Calculated properties

According to r2SCAN+rVV10, SnHgSeTe in P-6m2 has an a-axis length of 4.913 Å, a cell parameter along the c axis of 13.43 Å, a D_calc of 6.220 g cm⁻³ and a nearest-neighbor distance averaged over all atoms of 2.813 Å.

At the r2SCAN+D3(BJ) level, monoclinic SiAs in C2/m shows a lowest Γ-point phonon frequency excluding acoustic modes (imaginary reported as negative) of 68.74 1/cm.

According to r2SCAN+rVV10, BiZnO2F in #99 has a mean atomic volume of 14.1 Å3/atom.

At the r2SCAN+rVV10 with HSE06 band edges level, S_F in C32H22F10N2O6 in #2 (Wyckoff site 2i, x = 0.26, y = 0.74, z = 0.56) shows a charge-state transition level (+1/0) referenced to the VBM of 0.62 eV, a charge-state transition level (+1/0) under the CBM of 2.92 eV, a charge-state transition level (0/-1) referenced to the VBM of 2.18 eV and a charge-state transition level (0/-1) under the CBM of 1.36 eV.

At the r2SCAN with hybrid band edges level, 4H-SiC covered by Ge0.7Ga0.3O1.85 (remark: a learned potential made the glass; this method failed a lab check: barrier for electrons) shows a conduction-band offset ΔE_c (insulator minus the semiconductor) of -0.28 eV.

According to r2SCAN+U, TlCu2SnF8 in #2 has a calculated E_g^SOC of 0.00 eV.

According to r2SCAN+rVV10 with HSE06 band edges, La_Ba in BaTeS3 in #62 (under the most favorable growth conditions for the defect) (remark: further charges may be stable) has a defect formation energy at mid-gap of 0.91 eV.

At the DFT (r2SCAN) level, NiPd2Pt in #12 shows an abs. cross section per particle volume (small sphere in water, 400–700 nm) of 14 μm²/μm³ and an abs. cross section per particle volume (small sphere in water, 700–1350 nm) of 3.0 μm²/μm³.

According to r2SCAN+rVV10, GdInBr6 in #5 has an average Bader charge of Gd of 2.01 e, an average Bader charge of In of 1.53 e and an average Bader charge of Br of -0.59 e.

At the DFT (r2SCAN) level, Ba3In3Sn in #12 shows a number of 5s electrons per tin atom in filled states of 1.4, a centre of gravity of the occupied Sn 5s states with respect to the Fermi energy of -7.34 eV, a number of 5p electrons per tin atom in filled states of 3.2 and a centre of gravity of the occupied Sn 5p states with respect to the Fermi energy of -2.38 eV.

According to hybrid DFT (HSE06), FePO4·H2O in #15 has an electronic part of the relative permittivity (ε_el) of 3.27, an index of refraction of 1.81, a refractive index anisotropy (Δn) of 0.224, a reflectivity below the band gap of 0.083 and an electronic part of the polarisability (α_el) of 9.03 Å³ per formula unit.

At the DFT (r2SCAN) level, La6Si2Bi in #71 shows a shortest Si–Si distance of 2.42 Å, a minimum La–Si interatomic distance of 3.08 Å and a minimum La–Bi interatomic distance of 3.41 Å.

According to TM, Ta2MoPt in Fm-3m has an enthalpy of formation of -0.26 eV atom⁻¹.

According to DFT (r2SCAN), Cd2ZrO4 in #12 has a mean atomic volume of 13.7 Å3/atom.

According to DFT (r2SCAN), K2C2 in #142 has an EFG V_zz (K) of -1.12 ×10²¹ V/m², a quadrupole asymmetry parameter for potassium of 0.51, an abs(C_Q) for K of 1.64 MHz, a highest K NQR frequency of 0.854 MHz, an EFG V_zz (C) of -6.61 ×10²¹ V/m² and a quadrupole asymmetry parameter for carbon of 0.02.

At the DFT (r2SCAN) level, ScGa2Al3 in #15 shows a shortest Ga–Ga distance of 2.59 Å, a minimum Ga–Al interatomic distance of 2.60 Å and a minimum Sc–Al interatomic distance of 2.84 Å.

At the DFT (r2SCAN) level, CaTiVCoCu in #164 shows an enthalpy of formation of -0.12 eV atom⁻¹.

According to PBE0, HfO2 in #12 has a calculated minimum direct band gap of 6.65 eV, a calculated E_g^SOC of 6.65 eV, a D_calc of 8.91 g cm⁻³ and a formation energy ΔE_cp relative to the most competing phases of 69 meV/atom. In experiments on HfO2 (phase not stated), the smallest direct gap is 5.9 eV and the band gap is 6.0 eV (gate oxide). In experiments on HfO2 (tetragonal, P42/nmc), the density is 10 g/cm³.

At the DFT (r2SCAN) level, Gd2O3 in #206 shows a specific heat (300 K) of 0.290 J g⁻¹ K⁻¹.

According to DFT (PBEsol), Cd4S3O in #8 has an isotropic aggregate V_S of 1.743 km/s and a Debye temperature from elastic constants of 208.1 K.

According to hybrid DFT (HSE06), Ag3BiS4 in #121 (cell parameters taken from Ag3BiSe4) has a lowest Γ-point phonon frequency excluding acoustic modes (imaginary reported as negative) of 32.03 1/cm.

At the hybrid DFT (HSE06) level, SnZrSiGeO7 in #1 shows a lowest Γ-point phonon frequency excluding acoustic modes (imaginary reported as negative) of 62.21 1/cm.

At the G₀W₀@HSE06 with spin-orbit coupling level, Hf3Se4 in #58 (start: HSE06) shows a classification margin from one-shot GW of 0.22 eV, an E_inv (G0W0, negative for inverted bands) of -0.83 eV and a persistent inversion energy in the single-shot GW approximation of -0.22 eV.

At the r2SCAN+U level, LaFeO4 in #141 shows an EFG V_zz (O) of 9.18 ×10²¹ V/m², a quadrupole asymmetry parameter for oxygen of 0.36, an abs(C_Q) for O of 5.68 MHz and a highest O NQR frequency of 1.66 MHz.